SrPd2InSi (space group P4/nmm), (100) surface, 8.7 Å film; PBEsol; specific surface energy 1.00 J/m2
Mn3Sb (space group P63/mmc, #194), (10-10)-oriented surface; r2SCAN; specific surface energy 0.73 J/m2
ordered Mg0.2Cd0.8Te (space group P3m1, #156), (11-21)-oriented surface; r2SCAN+rVV10; specific surface energy 0.40 J/m2
Na7Be8MnSiO4(AsO4)7 (space group I-4), (112) surface; r2SCAN; specific surface energy 0.93 J/m2
InY3CN (space group P63mc, #186), (10-11)-oriented surface; r2SCAN; specific surface energy 1.16 J/m2
Cd4Hg3Te6I2 (space group Cm, #8), (100)-oriented surface; r2SCAN+rVV10; specific surface energy 0.26 J/m2
AlPtO4 (space group Cmmm, #65), (010)-oriented surface; r2SCAN; specific surface energy 0.82 J/m2
ordered HfOs2Sn0.5Si0.5 (space group P4/mmm, #123), (211)-oriented surface; r2SCAN (remark: may be polar); specific surface energy 2.53 J/m2
Cs2Ge2Se5 (space group C2/c, #15), (110)-oriented surface, outermost layer Se, subsurface Cs; r2SCAN+rVV10; specific surface energy 0.24 J/m2
SnCuCa (space group P4/nmm, #129), (100)-oriented surface, 4.4 Å film; r2SCAN; specific surface energy 0.84 J/m2
Cu2Be11Te12 (space group P3m1), (0001) surface; r2SCAN; specific surface energy 0.15 J/m2
GaBeCuSe3 (space group I-42d, #122), (106)-oriented surface; r2SCAN; specific surface energy 0.49 J/m2
tetragonal indium monotelluride, (100)-oriented surface, outermost layer Te, subsurface 2 In; r2SCAN+rVV10; specific surface energy 0.30 J/m2
Sn2Pd4ScMg (space group R-3m, #166), (11-20)-oriented surface, 6.8 Å film; HSE06 (remark: doubtful: it includes the strain energy of another functional's geometry); specific surface energy 1.11 J/m2
ZnMgLi3 (space group R3m, #160), (01-12)-oriented surface; r2SCAN; specific surface energy 0.64 J/m2
Cu3Tb3Sb4 (space group I-43d, #220), (110)-oriented surface, outermost layer half a plane of Sb, subsurface TbCu; r2SCAN; specific surface energy 1.14 J/m2
SnBeP2 (space group I-42d, #122), (110)-oriented surface; r2SCAN; specific surface energy 1.00 J/m2
InNiMg (space group Pnma, #62), (010)-oriented surface, 4.3 Å film; HSE03 (remark: doubtful: it includes the strain energy of another functional's geometry); specific surface energy 0.88 J/m2
LiY2AlB8 (space group Amm2), (111) surface; r2SCAN; specific surface energy 2.07 J/m2
AlZn2Ti5 (space group I4/mmm, #139), (114)-oriented surface; r2SCAN; specific surface energy 1.87 J/m2
AgPd4La (space group Cmmm, #65), (130)-oriented surface; r2SCAN; specific surface energy 1.32 J/m2
ZnRh3Sc2 (space group P-3m1, #164), (10-10)-oriented surface; r2SCAN; specific surface energy 2.01 J/m2
Sn5GaMn6Zr (space group P-6m2, #187), (10-10)-oriented surface; r2SCAN; specific surface energy 1.04 J/m2
CrNb3B7 (space group Cmcm, #63), (100)-oriented surface, outermost layer CrNb3B7, subsurface CrNb3B7; r2SCAN; specific surface energy 3.31 J/m2
Pt2LaGe (space group Pnma, #62), (100)-oriented surface, 3.8 Å film; PBEsol; specific surface energy 1.28 J/m2
SnPdZr (space group F-43m, #216), (111)-oriented surface; r2SCAN+rVV10; specific surface energy 1.95 J/m2
OsSi (space group Pm-3m), (100) surface; r2SCAN; specific surface energy 2.01 J/m2
Y3MnAl3Si2 (space group P-62m), (10-10) surface, 17.7 Å film; HSE06 (remark: not the ground state; doubtful: it includes the strain energy of another functional's geometry); specific surface energy 1.36 J/m2
In4Cu2Sr3 (space group C2/m, #12), (110)-oriented surface, 12.9 Å film; AM05 (remark: doubtful: it includes the strain energy of another functional's geometry); specific surface energy 0.84 J/m2
GaSi2Se (space group P-3m1), (10-10) surface; r2SCAN+rVV10; specific surface energy 1.29 J/m2
RuLaCa2O6 (space group Pc, #7), (010)-oriented surface, outermost layer O, subsurface O and CaO; r2SCAN; specific surface energy 1.15 J/m2
Ag4Au4Pt (space group I4/mmm, #139), (001)-oriented surface, 4.1 Å film; HSE06 (remark: doubtful: it includes the strain energy of another functional's geometry); specific surface energy 1.00 J/m2